[r2SCAN+rVV10] Ba2YIn2Bi4 in C2/m: stiffness coefficient c11 = 48.0 GPa, stiffness coefficient c12 = 25.3 GPa, stiffness coefficient c13 = 28.2 GPa, stiffness coefficient c22 = 58.5 GPa, stiffness coefficient c23 = 31.7 GPa, stiffness coefficient c33 = 34.9 GPa
[r2SCAN] ScMgZn3 in Cmcm: stiffness coefficient c11 = 95.6 GPa, stiffness coefficient c12 = 47.5 GPa, stiffness coefficient c13 = 41.4 GPa, stiffness coefficient c22 = 156 GPa, stiffness coefficient c23 = 33.8 GPa, stiffness coefficient c33 = 171 GPa
[r2SCAN] Ba3MgGeN4 in Pnna: stiffness coefficient c44 = 22.8 GPa, stiffness coefficient c55 = 26.7 GPa, stiffness coefficient c66 = 28.4 GPa
[r2SCAN+rVV10] C4H14Cl2NO8Sm in P21: stiffness coefficient c46 = -2.0 GPa
[r2SCAN] NbGaSi in Cmcm: stiffness coefficient c11 = 296 GPa, stiffness coefficient c12 = 79.0 GPa, stiffness coefficient c13 = 138 GPa, stiffness coefficient c22 = 262 GPa, stiffness coefficient c23 = 78.6 GPa, stiffness coefficient c33 = 298 GPa
[r2SCAN] Ti2Mo2C3 in C2/m: stiffness coefficient c44 = 141 GPa, stiffness coefficient c55 = 121 GPa, stiffness coefficient c66 = 192 GPa, stiffness coefficient c15 = -5.8 GPa, stiffness coefficient c25 = -10.2 GPa, stiffness coefficient c35 = 29.5 GPa
[r2SCAN] ZrRh6Ge3P in P-6m2: stiffness coefficient c11 = 335 GPa, stiffness coefficient c12 = 156 GPa, stiffness coefficient c13 = 169 GPa, stiffness coefficient c33 = 302 GPa, stiffness coefficient c44 = 89.9 GPa
[r2SCAN] CaLaCuSi3 in Fmmm: stiffness coefficient c11 = 193 GPa, stiffness coefficient c12 = 35.4 GPa, stiffness coefficient c13 = 48.9 GPa, stiffness coefficient c22 = 127 GPa, stiffness coefficient c23 = 38.5 GPa, stiffness coefficient c33 = 203 GPa